Formula  Symmetry  Case  Theory  Remark  Result
InSr₂Ba₈  P1̄  -  r2SCAN  -  EFG Vzz (Sr) 2.89 ×10²¹ V/m²; strontium electric field gradient (EFG) asymmetry parameter 0.16; unsigned quadrupole coupling constant (QCC) of Sr 21.3 MHz; Sr NQR frequency ν_NQR (highest line) 3.55 MHz; EFG Vzz (In) -1.40 ×10²¹ V/m²; indium electric field gradient (EFG) asymmetry parameter 0.38
Sn₂In₂SrBa  P6₃/mmc  -  r2SCAN  -  B0 35 GPa
P42/mnm MgF2(101) on P63/mmc WS2(0001)  -  -  r²SCAN+rVV10  -  separation work 0.28 J/m^2; shortest interatomic distance across the interface 2.91 Å; interface dipole (ID) 0.20 eV
YLiI₄  C2/m  -  r²SCAN+rVV10  -  atomic volume 37 A^3/atom
Ga₃RuMg₂  R3̄m  -  r²SCAN+D3(BJ)+SOC  -  atomic volume 16 A^3/atom
Mg4InGa2  R-3m  -  r2SCAN  -  closest Mg–Ga contact distance 2.77 Å; closest Mg–In contact distance 2.99 Å
NiK₂H₆  Fm3̄m  -  r2SCAN  -  EFG Vzz (K) 0.00 ×10²¹ V/m²; EFG Vzz (Ni) 0.00 ×10²¹ V/m²; EFG Vzz (H) 1.16 ×10²¹ V/m²; hydrogen electric field gradient (EFG) asymmetry parameter 0.00; unsigned quadrupole coupling constant (QCC) of H 0.080 MHz; H NQR frequency ν_NQR (highest line) 0.060 MHz
Zn₃AgCu₂Sr₃  P6̄2c  -  HSE06  doubtful: it includes the strain energy of another functional's geometry  enthalpy of formation -0.1 eV/atom
Ba₂YC₂O₆F₃  Pbcn  Zr_Y defect  r²SCAN with HSE06 band edges  -  unpaired-electron count n_unp at a net charge of +1 0.00; unpaired-electron count n_unp at a net charge of 0 1; unpaired-electron count n_unp at a net charge of -1 0.00; unpaired-electron count n_unp at a net charge of -3 0.00
CoB₂O₄  C2/c  at 300 K  r²SCAN+U  -  lattice heat conductivity 14 W m⁻¹ K⁻¹; monoisotopic lattice thermal conductivity 15 W m⁻¹ K⁻¹; phonon thermal conductivity κph in grains of size 100 nm 9.5 W m⁻¹ K⁻¹; lattice thermal diffusivity (D_lat) 5.0 mm²/s; CV/V 2.88 MJ/(m³ K); heat-capacity-weighted anharmonic phonon linewidth as a percentage of frequency 1.0
La2PtAl  Amm2  -  r2SCAN  -  L* 80; color coordinate a* 0.00; b* coordinate in CIELAB colour space 6; CIELAB chroma 6
NbLi₃O₄  P2/c  Mn_Li defect, site 2f at 0.5 0.87 0.25  r²SCAN with HSE06 band edges  further charges may be stable  (3+/2+) defect level above the top of the valence band 2.52 eV; (3+/2+) defect level below the bottom of the conduction band 2.96 eV; (2+/+) defect level above the top of the valence band 3.04 eV; (2+/+) defect level below the bottom of the conduction band 2.43 eV; (+/0) defect level above the top of the valence band 5.00 eV
ordered Hf₀.₅Ti₀.₅Al₂  F4̄3m  -  PET-MAD-S 1.6 (machine-learned potential)  -  polycrystalline longitudinal sound velocity 6.496 km/s; transverse sound velocity vt of the polycrystalline aggregate 4.121 km/s; Debye temperature from elastic constants 531.0 K
GaCo₂Nb₂  P4/mbm  -  r2SCAN  -  ⟨V_Bader⟩(Nb) 13.9 Å^3; ⟨V_Bader⟩(Co) 14.0 Å^3; ⟨V_Bader⟩(Ga) 16.2 Å^3
amorphous Hf₀.₈Ho₀.₂O₁.₆₃N₀.₁₈/GaN interface  -  -  r²SCAN with hybrid band edges  a learned potential made the glass; this method failed a lab check: barrier for electrons; 4f levels left out  conduction band offset (barrier for electrons) 1.69 eV
NiCuO₂(100) slab  C2/m  12.1 Å film  LDA  doubtful: it includes the strain energy of another functional's geometry  γ_surf 0.9 J/m^2